Simulation summary

Crystal; Symmetry; System; Functional; Remark; Result
orthorhombic SrGa2Se2S2; Cccm, orthorhombic; -; r²SCAN+rVV10; without LO-TO splitting; ω_max(Γ) 383 cm-1
NbCoSi; F-43m; -; r²SCAN50; -; calculated E_g (direct) 3.905 eV
rock-salt CaO; Fm-3m; Ca migration by the vacancy mechanism, charge: 2, path: the easiest; HSE06 on a learned potential's paths; -; E_m 1.97 eV
alpha-Ti(HAsO4)2·H2O; -; -; r²SCAN+rVV10; -; "conduction-band effective mass along b 2.5 m_0; effective electron mass in the a direction 2.5 m_0"
hexagonal scandium monotelluride (ScTe); P6_3/mmc, hexagonal; -; r²SCAN; -; "linear thermal expansion coefficient α_a at 300 K 13.5 ppm/K; α_b (300 K) 13.5 ppm/K; linear thermal expansion coefficient along the c axis at 300 K 15.2 ppm/K"
monoclinic MgGa2TeSe6; C2/c, monoclinic; -; r²SCAN+rVV10; -; "hole effective mass at 5° from [101] 0.36 m_0; m* of holes at 21° from the c-axis 2.0 m_0; m*_h,b 4.5 m_0"
Nb6Cr; C2/m; -1% uniaxial strain along [100]; r²SCAN; -; "length of lattice vector a 10.13 angstrom; unit cell dimension b 3.245 angstrom; cell parameter along the c axis 7.375 angstrom; theoretical density 8.469 g/cm^3; nearest-neighbor distance averaged over all atoms 2.722 angstrom; shortest center-to-vertex distance in the Nb coordination polyhedron 2.673 angstrom"
G-phase Ta6Co16Si7; -; -; r²SCAN+DMFT at 600 K with a fixed double counting; -; percentage of magnetic-ion-derived states at the poorer edge of the DMFT gap E_g, reported as 0 if E_g is zero or set by a wide band 0.00 %